MoAl2 in P6/mmm, no. 191 was studied in DFT (PBEsol), where its Debye temperature from elastic constants equals 489.2 K.
Within DFT (r2SCAN), LiCuFeF6 in Pc, no. 7 is found to have a theoretical Eg of 1.06 eV.
Within r2SCAN+rVV10, Y4CI5 in C2/m, no. 12 is found to have a ΔEf of -1.32 eV/atom.
Zr3Te4 in P-3m1, no. 164 was studied in r2SCAN+D4, where its volume equals 26.8 Å^3/atom.
Within DFT (PBE), ThTi2Si2C in P4/mmm, no. 123 is found to have a theoretical density of 6.63 g/cc, an energy above the convex hull of competing phases of -11 meV atom⁻¹, a cohesive energy (E_coh) of 6.43 eV/atom and a Fermi-level density of states of 0.58 per eV per atom.
Be2TcN3 in P63/mmc, no. 194 was studied in DFT (r2SCAN), where its volume equals 8.2 Å^3/atom.
Within revPBE+D3(BJ), zinc-blende cadmium telluride (-1% axial strain in the [111] direction) is found to have a CBM effective mass of 0.07 m₀. In the lab, unstrained CdTe (F-43m) shows an electron mass of 0.1 m_e (298 K).
beta-RbCrCl3 in C2/m, no. 12 was studied in r2SCAN+U, where its volume equals 27.1 Å^3/atom.